Crystal; Symmetry; Functional; Result
In₄AlP₂Sb₃; C2; DFT-r2SCAN; "cell volume V 594.8 Å³; number of formula units Z 2"
Bi7CoGa16S32; I4; DFT-r2SCAN; cell volume V (Z = 2) 2737 Å³